Simulation summary

| compound | symmetry | theory | remark | result |
|---|---|---|---|---|
| Ti2PH2 | P-3m1 | r2SCAN | - | net moment per formula unit 0.00 μB |
| Ti5Re8Cu | P4/mmm | r2SCAN | - | total spin moment 0.00 μB/formula unit |
| K4Fe2O5 | P21/c | r2SCAN | - | total magnetic moment 0.00 μB per formula unit |
| caesium triborate | No. 43 | r2SCAN | - | total spin moment 0.00 μB/formula unit |
| Ca2 Cu1 P3 Zn2 | No. 194 | PBE | - | net magnetisation per formula unit 0.00 μB |
| Ca1 Pt2 Sn3 | No. 224 | PBEsol | - | magnetic moment 0.00 μB per formula unit |
| Cl2 Cu2 O1 | No. 141 | PBE | - | magnetic moment per formula unit 0.00 μB |
| Ca14 I14 Li6 P6 S1 | No. 147 | r2SCAN | - | net moment 0.00 μB/formula unit |
| In4 Mn1 Rh5 | No. 123 | r2SCAN | - | magnetic moment per formula unit 4.72 μB |
| Fe2 Ni2 Pt3 | No. 8 | r2SCAN | another spin order may be lower | total magnetic moment 8.66 μB per formula unit |
| Al1 Ga1 Gd1 O6 Y1 | No. 2 | HSE06 | the magnetic order is undecided | total spin moment 0.00 μB per formula unit |
| Cu1 Pt1 Te4 | No. 10 | r2SCAN+rVV10 | - | magnetic moment 0.00 μB per formula unit |